Crystal, Symmetry, Method, N(EF) [per eV per atom]
Zr3FeZn2, "P4/mmm, tetragonal", DFT (r2SCAN), 0.58
WNi3Rh, "P2_1/m, monoclinic", DFT (r2SCAN), 0.80
BaMg2Ag, R3m, DFT (r2SCAN), 0.58
BaZnAs, "C2/m, monoclinic", r2SCAN+rVV10, 0.059
Zr6RuBr15, Im-3m, r2SCAN+rVV10, 0.45
V5Al2C3, "R-3m, rhombohedral", DFT (r2SCAN), 0.50
Sc8P4S3, "C2/m, monoclinic", DFT (r2SCAN), 0.43
Ag2CrCl6, P-1, r2SCAN+U+rVV10, 0.28
SrMg3Ga2, "C2/m, monoclinic", DFT (r2SCAN), 0.34
La2AgIn8, P4/mmm, DFT (r2SCAN), 0.42
Zn2In2Ga15, "R-3m, rhombohedral", DFT (r2SCAN), 0.40
La4Mg3, "I4/mmm, tetragonal", DFT (r2SCAN), 0.96
AgSeO3, "P2_1/m, monoclinic", r2SCAN+rVV10, 0.35
Ta5Nb2Co6, "R-3m, rhombohedral", DFT (r2SCAN), 0.89
BaCu6Si2, P4/mmm, DFT (r2SCAN), 0.36
MoRh5Zn4, "P4/mmm, tetragonal", DFT (r2SCAN), 0.54
Ta3VGe2C2, P3m1, DFT (r2SCAN), 0.35
Hf2Pt9Ga, "P4/mmm, tetragonal", DFT (r2SCAN), 0.34
La2Pt3Ga, "Fmmm, orthorhombic", DFT (r2SCAN), 0.55
Ti8In4BN3, P-3m1, DFT (r2SCAN), 0.58
La4AsSeS2, "P2/m, monoclinic", r2SCAN+rVV10, 0.45
TiV2S6, "C2/m, monoclinic", r2SCAN+rVV10, 0.24
LiGdAu2, "P6_3/mmc, hexagonal", DFT (r2SCAN), 0.52
Ba4HfNb9O18, P4/mmm, DFT (r2SCAN), 0.14
SrLaAg2Ge2, "P-3m1, trigonal", DFT (r2SCAN), 0.51
LaRh3Sn2, "Imma, orthorhombic", DFT (r2SCAN), 0.18
FeOTe, "Pmma, orthorhombic", r2SCAN+rVV10, 0.57
MnCu5, Cmmm, DFT (r2SCAN), 0.34
Cr4GeAsN2, "P-6m2, hexagonal", DFT (r2SCAN), 0.15
Sc5Mg4Zn2, Pbam, DFT (r2SCAN), 0.87
YRh2B, "Cmcm, orthorhombic", DFT (r2SCAN), 0.28
Ca3WN3, "Cmcm, orthorhombic", DFT (r2SCAN), 0.34